Computed values

[an independent-particle absorption spectrum (r²SCAN+D4, shifted to HSE06's gap)] ordered AuBr0.25Cl0.75 (Pmm2, orthorhombic), gap: HSE06, wavelength: 589, thickness: 500: calculated optical absorption edge minus bandgap = 0.45 eV, polarization anisotropy of the absorption onset = 0.52 eV, absorption coefficient at 589 nm = 0.00 per μm, maximum theoretical power conversion efficiency (PCE) of a solar absorber layer 500 nm thick = 2.6 %, index of refraction n for 589 nm light = 2.38, birefringence value (Δn) at λ = 589 nm = 0.220
[an independent-particle absorption spectrum (r²SCAN, shifted to HSE06's gap)] NaB2AsO6 (R-3, rhombohedral), gap: HSE06, wavelength: 589, thickness: 500: calculated optical absorption edge minus bandgap = 0.19 eV, index of refraction n for 589 nm light = 1.73, birefringence value (Δn) at λ = 589 nm = 0.114
[an independent-particle absorption spectrum (r²SCAN, shifted to HSE06's gap)] MgV4O5 (I4/mmm), gap: HSE06, wavelength: 589, thickness: 500: calculated optical absorption edge minus bandgap = 0.34 eV, polarization anisotropy of the absorption onset = 0.31 eV, absorption coefficient at 589 nm = 0.00 per μm, maximum theoretical power conversion efficiency (PCE) of a solar absorber layer 500 nm thick = 2.3 %, νd = 17.0
[an independent-particle absorption spectrum (r²SCAN, shifted to G0W0's gap)] LiTaMoO6 (P21/c), gap: G0W0, wavelength: 285, thickness: 500: calculated optical absorption edge minus bandgap = 0.08 eV, index of refraction n for 285 nm light = 3.31, birefringence value (Δn) at λ = 285 nm = 0.182
[an independent-particle absorption spectrum (r²SCAN, shifted to G0W0's gap)] CsPH2 (P21/m, monoclinic), gap: G0W0, wavelength: 589, thickness: 500: calculated optical absorption edge minus bandgap = 0.05 eV, polarization anisotropy of the absorption onset = 0.30 eV, absorption coefficient at 589 nm = 0.00 per μm, maximum theoretical power conversion efficiency (PCE) of a solar absorber layer 500 nm thick = 0.0 %, index of refraction n for 589 nm light = 1.70, birefringence value (Δn) at λ = 589 nm = 0.084
[an independent-particle absorption spectrum (r²SCAN+rVV10, shifted to HSE06's gap)] CsInTe2 (I4/mcm), gap: HSE06, wavelength: 589, thickness: 500: calculated optical absorption edge minus bandgap = 0.80 eV, polarization anisotropy of the absorption onset = 0.09 eV
[an independent-particle absorption spectrum (r²SCAN, shifted to HSE06's gap)] Ni3Na2S4 (Fmmm, orthorhombic), gap: HSE06, wavelength: 589, thickness: 500: calculated optical absorption edge minus bandgap = 0.50 eV, index of refraction n for 589 nm light = 3.14, birefringence value (Δn) at λ = 589 nm = 0.261
[an independent-particle absorption spectrum (r²SCAN+rVV10, shifted to HSE06's gap)] NbRbS3 (Cmc21, orthorhombic), gap: HSE06, wavelength: 780, thickness: 500: calculated optical absorption edge minus bandgap = 0.89 eV, polarization anisotropy of the absorption onset = 0.57 eV, absorption coefficient at 780 nm = 0.82 per μm, maximum theoretical power conversion efficiency (PCE) of a solar absorber layer 500 nm thick = 13.9 %, index of refraction n for 780 nm light = 3.04, birefringence value (Δn) at λ = 780 nm = 1.074
[an independent-particle absorption spectrum (r²SCAN+rVV10, shifted to HSE06's gap)] InSiTe3 (R-3, rhombohedral), gap: HSE06, wavelength: 589, thickness: 50: calculated optical absorption edge minus bandgap = 0.15 eV, polarization anisotropy of the absorption onset = 0.16 eV, absorption coefficient at 589 nm = 16.82 per μm, maximum theoretical power conversion efficiency (PCE) of a solar absorber layer 50 nm thick = 17.8 %, index of refraction n for 589 nm light = 3.85, birefringence value (Δn) at λ = 589 nm = 0.563
[an independent-particle absorption spectrum (r²SCAN, shifted to HSE06's gap)] In3ScBr6 (R-3, rhombohedral), gap: HSE06, wavelength: 589, thickness: 500: calculated optical absorption edge minus bandgap = 0.31 eV, polarization anisotropy of the absorption onset = 0.02 eV, absorption coefficient at 589 nm = 0.00 per μm, maximum theoretical power conversion efficiency (PCE) of a solar absorber layer 500 nm thick = 3.0 %, index of refraction n for 589 nm light = 2.33, birefringence value (Δn) at λ = 589 nm = 0.040